| crystal | method | remark | result |
|---|---|---|---|
| Pnma LaCrO3(100) on F-43m InSb(110) | r²SCAN+rVV10 | - | ideal work of separation (W_sep) 0.814 J m-2; shortest interatomic distance across the interface 2.17 Å; interfacial dipole shift -0.669 eV |
| FeCo(110) [Pm3̄m]/NiAl(110) [Pm3̄m] | r²SCAN+rVV10 | - | ideal work of separation (W_sep) 4.69 J m-2; shortest interatomic distance across the interface 2.47 Å; work function of FeCo minus that of NiAl 0.0993 eV |
| R-3m NaInS2(10-14) on R-3m Bi2GeTe4(0001) | r²SCAN+rVV10 | - | ideal work of separation (W_sep) 0.30 J m-2; shortest interatomic distance across the interface 3.32 Å; interfacial dipole shift 0.16 eV |
| Pm-3m MgPd(111) on I41/a SrMoO4(001) | r²SCAN+rVV10 | this method failed a lab check: work of separation | ideal work of separation (W_sep) 0.915 J m-2 |
| V(110) [Im3̄m]/TiSi(110) [Pnma] | r²SCAN+rVV10 | - | ideal work of separation (W_sep) 4.22 J m-2; shortest interatomic distance across the interface 2.39 Å; work function of V minus that of TiSi 0.89 eV |
| rock salt-type CaO(110) covered by RuAl(110) | r²SCAN+rVV10 | this method failed a lab check: a work of adhesion's change between two substrates | separation work 1.72 J m-2; W_ad (capped at 2γ_metal) 1.72 J m-2; wetting angle θ 111 ° |
| Li₂Te(111) [Fm3̄m]/PbTiO₃(100) [Pm3̄m] | r²SCAN+rVV10 | - | ideal work of separation (W_sep) 0.974 J m-2; shortest interatomic distance across the interface 2.05 Å; interfacial dipole shift 0.0968 eV |
| CuAl2-type Mo₂B(101) covered by Cd(0001) | r²SCAN+rVV10 | - | separation work 2.45 J m-2; W_ad (capped at 2γ_metal) 0.92 J m-2; wetting angle θ 0 °; film–substrate separation 2.07 Å |
| Ir₂P(110) [Fm3̄m]/PbTiO₃(100) [P4mm], lattice match 2 | r²SCAN+rVV10 | this method failed a lab check: work of separation | ideal work of separation (W_sep) 1.46 J m-2 |
| TaC(100) [Fm3̄m]/AlGaN₂(010) [Pmc2₁] [wurtzite (10-10)] | r²SCAN+rVV10 | this method failed a lab check: work of separation | ideal work of separation (W_sep) 1.73 J m-2 |
| SiB₃(110) [Imma]/Ar(111) [Fm3̄m] | r²SCAN+rVV10 | - | ideal work of separation (W_sep) 0.129 J m-2; shortest interatomic distance across the interface 3.31 Å; interfacial dipole shift 0.274 eV |
| TiSi₂(111) (C54 type) covered by TiN(001) | r²SCAN+rVV10 | - | separation work 1.32 J m-2; W_ad (capped at 2γ_metal) 1.32 J m-2; wetting angle θ 105 °; film–substrate separation 1.99 Å |
| Pt₂Si(112) [I4/mmm]/RbAgO(100) [I4/mmm] | r²SCAN+rVV10 | this method failed a lab check: work of separation | ideal work of separation (W_sep) 1.32 J m-2 |
| Mg(0001) [P6₃/mmc]/CaIn₂P₂(101̄0) [P6₃/mmc], lattice match 2 | r²SCAN+rVV10 | this method failed a lab check: work of separation | ideal work of separation (W_sep) 0.539 J m-2 |
| TiSi₂(111) (C49 type) covered by Mg(0001) | r²SCAN+rVV10 | this method failed its lab check | separation work 1.65 J m-2; W_ad (capped at 2γ_metal) 1.33 J m-2; wetting angle θ 0 ° |
| CaZnF₄(112) [I4₁/a]/SrNiF₆(101̄0) [R3̄m] | r²SCAN+rVV10 | - | ideal work of separation (W_sep) 0.533 J m-2; shortest interatomic distance across the interface 2.30 Å; interfacial dipole shift 0.199 eV |
| TaMoN(001) [P4/nmm]/Cu(111) [Fm3̄m] | r²SCAN+rVV10 | - | ideal work of separation (W_sep) 2.06 J m-2; shortest interatomic distance across the interface 2.24 Å; work function of TaMoN minus that of Cu -2.26 eV |
| NaCl(100) [Fm3̄m]/Sb₂Se₃(100) [Pnma] | r²SCAN+rVV10 | - | ideal work of separation (W_sep) 0.202 J m-2; shortest interatomic distance across the interface 2.96 Å; interfacial dipole shift -0.148 eV |
| AuSn₄(010) [Ccce]/ZnF₂(110) [P4₂/mnm] | r²SCAN+rVV10 | this method failed a lab check: work of separation | ideal work of separation (W_sep) 0.49 J m-2 |
| Ti₅Si₄(100) [P4₁2₁2]/SiTe₂(0001) [P3̄m1] | r²SCAN+rVV10 | - | ideal work of separation (W_sep) 2.13 J m-2; shortest interatomic distance across the interface 2.45 Å; work function of Ti₅Si₄ minus that of SiTe₂ -1.14 eV |
| PbClF(001) [P4/nmm]/Sr₃Sn₂O₇(100) [Cmcm] | r²SCAN+rVV10 | - | ideal work of separation (W_sep) 0.566 J m-2; shortest interatomic distance across the interface 2.89 Å; interfacial dipole shift 1.20 eV |
| ZrTe₂(0001) [P3̄m1]/BN(110) [F4̄3m] | r²SCAN+rVV10 | this method failed a lab check: work of separation | ideal work of separation (W_sep) 0.37 J m-2 |
| ZrSiO₄(100) [I4₁/amd]/RbTmO₂(0001) [R3̄m] | r²SCAN+rVV10 | - | ideal work of separation (W_sep) 0.35 J m-2; shortest interatomic distance across the interface 3.10 Å; interfacial dipole shift 1.71 eV |
| RbF(100) [Fm3̄m]/MgSe₂(100) [Pa3̄] | r²SCAN+rVV10 | - | ideal work of separation (W_sep) 0.178 J m-2; shortest interatomic distance across the interface 3.33 Å; interfacial dipole shift -0.650 eV |
| Ca(111) on SiO2(0001) (quartz structure) | r²SCAN+rVV10 | this method failed its lab check | separation work 0.15 J m-2; W_ad (capped at 2γ_metal) 0.15 J m-2; wetting angle θ 137 ° |
| Ca₃BiN(110) [Pm3̄m]/CsPbF₃(110) [Pm3̄m] | r²SCAN+rVV10 | - | ideal work of separation (W_sep) 0.947 J m-2; shortest interatomic distance across the interface 2.27 Å; interfacial dipole shift -0.0606 eV |
| Fm-3m Al(100) on Fm-3m HgPo(100) | r²SCAN+rVV10 | - | ideal work of separation (W_sep) 1.09 J m-2; shortest interatomic distance across the interface 2.71 Å; work function of Al minus that of HgPo -0.486 eV |
| MgB₇(001) [Imma]/GeSe(001) [Pnma] | r²SCAN+rVV10 | - | ideal work of separation (W_sep) 1.47 J m-2; shortest interatomic distance across the interface 2.07 Å; interfacial dipole shift 0.0176 eV |
| Al(111) [Fm3̄m]/ScB₁₂(110) [Fm3̄m], lattice match 4 | r²SCAN+rVV10 | - | ideal work of separation (W_sep) 2.57 J m-2; shortest interatomic distance across the interface 2.14 Å; work function of Al minus that of ScB₁₂ -1.19 eV |
| CdSe(110) [F4̄3m]/ZnGa₂O₄(110) [Fd3̄m] | r²SCAN+rVV10 | - | ideal work of separation (W_sep) 0.934 J m-2; shortest interatomic distance across the interface 2.29 Å; interfacial dipole shift -0.274 eV |
| Cu₂ZnSnS₄(100) [I4̄]/Ta₃N₅(110) [Cmcm] | r²SCAN+rVV10 | - | ideal work of separation (W_sep) 0.77 J m-2; shortest interatomic distance across the interface 1.72 Å; interfacial dipole shift 0.67 eV |
| Ar(100) [Fm3̄m]/4H SiC(112̄0) | r²SCAN+rVV10 | - | ideal work of separation (W_sep) 0.177 J m-2; shortest interatomic distance across the interface 3.41 Å; interfacial dipole shift -0.427 eV |